DFT results

When Ag2SnSbS4 in P2/m is calculated with DFT-r2SCAN, the volume of the unit cell is 166.4 Å³ and the number of formula units Z is 1.

When C9H17NO6 in P21 is calculated with r²SCAN+rVV10, the volume of the unit cell (66 atoms) is 506.9 Å³.

When tetragonal Sn₂SiGeO₈ in I-4m2 is calculated with rVV10, the volume of the unit cell is 277.6 Å³ and the number of formula units Z is 2.

When cubic TiHfLaKO₆ in F-43m is calculated with DFT-r2SCAN, the volume of the unit cell is 511.4 Å³ and the number of atoms in the cell is 40.

When trigonal Ga₂Ru₃Mn in P-3m1 is calculated with SevenNet-0 (machine-learned potential), the volume of the unit cell is 82.17 Å³, the number of formula units Z is 1 and the volume per atom is 13.69 Å³.

We ran EAM (force field) on tetragonal AlNi₆Fe in P4/mmm and found that its volume of the unit cell (Z = 1) is 91.86 Å³.

We ran DFT-r2SCAN on monoclinic Rh₃Mg₂O₈ in C2/m and found that its volume of the unit cell (Z = 2) is 292.5 Å³ and its volume per atom is 11.25 Å³.

We ran DFT-HSE06 on rhombohedral BiNaCs₄Se in R3m and found that its volume of the unit cell (hexagonal axes) is 1018 Å³, its number of atoms in the cell is 21 and its volume per atom is 48.47 Å³.

We ran MACE-MPA-0 (machine-learned potential) on hexagonal AgYO₃ in P6₃cm and found that its volume of the unit cell (Z = 6) is 427.3 Å³.

We ran GAM on tetragonal Sr₂OTe in P4/nmm and found that its volume of the unit cell is 230.8 Å³ and its number of formula units Z is 2.

When MgCuP in F-43m is calculated with DFT-PBEsol, the volume of the unit cell (Z = 4) is 192.1 Å³ and the volume per atom is 16.01 Å³.

We ran r²SCAN+rVV10 on rhombohedral aluminium metaphosphate in R-3 and found that its volume of the unit cell (hexagonal axes) is 3875 Å³ and its number of atoms in the cell is 234.

We ran DFT-r2SCAN on trigonal MoAuN in P-3m1 and found that its volume of the unit cell is 81.24 Å³ and its number of formula units Z is 2.

When trigonal Cd₉ScLu₂ in P-3m1 is calculated with DFT-PBE, the volume of the unit cell is 276.9 Å³ and the number of formula units Z is 1.

We ran DFT-HSE06 on tetragonal CuRhMg₅ in P4/mmm and found that its volume of the unit cell (Z = 1) is 134.1 Å³ and its volume per atom is 19.15 Å³.

When orthorhombic YLaC₄ in Cmmm is calculated with WC, the volume of the unit cell (12 atoms) is 181.6 Å³ and the volume per atom is 15.13 Å³.